First-principles data

With DFT (r2SCAN), we obtain for La<sub>2</sub>ScN<sub>3</sub> [C2/m] a conventional cell volume (Z = 8) of 782.9 Å³. With optPBE-vdW, we obtain for Co<sub>3</sub>Si<sub>2</sub> [R-3m] a conventional cell volume (hexagonal axes) of 361.9 Å³ and a number of formula units Z of 6. With DFT-PBEsol, we obtain for Cu<sub>2</sub>AlBS<sub>4</sub> [C2] a conventional cell volume (16 atoms) of 255.1 Å³. Calculations on In<sub>2</sub>Al<sub>2</sub>As<sub>3</sub>Bi [Amm2] with r²SCAN+D3(BJ) yield a conventional cell volume of 436.9 Å³ and a number of formula units Z of 2. With DFT-PBEsol, we obtain for V5Ru4Ir [P4/mmm] a conventional cell volume (Z = 1) of 132.8 Å³. With PET-OMat-S (machine-learned potential), we obtain for BaSrZr<sub>2</sub>O<sub>6</sub> [Fm-3m] a conventional cell volume of 594.9 Å³, a number of formula units Z of 4 and a volume per atom of 14.87 Å³. With DFT (r2SCAN), we obtain for SrNiGe [P2<sub>1</sub>3] a conventional cell volume (12 atoms) of 260.8 Å³ and a volume per atom of 21.73 Å³. Calculations on chalcopyrite CuTlTe<sub>2</sub> with PET-MAD-S 1.6 (machine-learned potential) yield a conventional cell volume of 501.8 Å³, a number of formula units Z of 4 and a volume per atom of 31.36 Å³. Calculations on Li2MgZnBi2 [P-4m2] with PET-OMat-S (machine-learned potential) yield a conventional cell volume of 152.7 Å³ and a number of formula units Z of 1. With r²SCAN+rVV10, we obtain for α-PtO2 [P-3m1] a conventional cell volume of 33.96 Å³ and a number of formula units Z of 1. Calculations on Sn<sub>2</sub>Pb<sub>3</sub>Si<sub>3</sub> [P3m1] with DFT-PBE yield a conventional cell volume (8 atoms) of 256.8 Å³. Calculations on CaIn<sub>6</sub>Te<sub>10</sub> [C2] with r²SCAN+rVV10 yield a conventional cell volume of 2464 Å³ and a number of atoms in the cell of 68. With DFT-PBEsol, we obtain for B4Si4Ge4AsP3 [P-4] a conventional cell volume (Z = 1) of 258.0 Å³. Calculations on Ag [Im-3m] with SCC-DFTB (tight binding) yield a conventional cell volume (2 atoms) of 38.60 Å³. With DFT-PBE, we obtain for L12-ordered Au<sub>3</sub>Cu a conventional cell volume of 66.03 Å³ and a number of formula units Z of 1. Calculations on zincblende cadmium(II) sulfide with SevenNet-l3i5 (machine-learned potential) yield a conventional cell volume of 209.7 Å³ and a number of atoms in the cell of 8. With MACE-MPA-0+D3(BJ) (machine-learned potential), we obtain for ZnHgSSe [P3m1] a conventional cell volume of 97.35 Å³ and a number of atoms in the cell of 4. Calculations on Ba3BiO [Pm-3m] with r²SCAN+rVV10 yield a conventional cell volume of 158.5 Å³ and a number of atoms in the cell of 5. With r²SCAN+U, we obtain for Cu<sub>4</sub>O<sub>2</sub>(SeO<sub>4</sub>)F<sub>2</sub> [C2] a conventional cell volume (Z = 2) of 346.8 Å³. Calculations on CdAl<sub>2</sub>SiP<sub>4</sub> [Cmc2<sub>1</sub>] with DFT (r2SCAN) yield a conventional cell volume (32 atoms) of 669.4 Å³. With r²SCAN+rVV10, we obtain for barium tetrafluoroborate [C2/m] a conventional cell volume of 269.7 Å³ and a number of atoms in the cell of 22. Calculations on Mn<sub>2</sub>RhTe<sub>6</sub> [P-31m] with r²SCAN+rVV10 yield a conventional cell volume (9 atoms) of 232.4 Å³ and a volume per atom of 25.82 Å³. With DFT (r2SCAN), we obtain for NbN [Pm-3m] a conventional cell volume (Z = 3) of 76.41 Å³. With r²SCAN+U+rVV10, we obtain for MnF4 [P42/mnm] a conventional cell volume (20 atoms) of 233.0 Å³.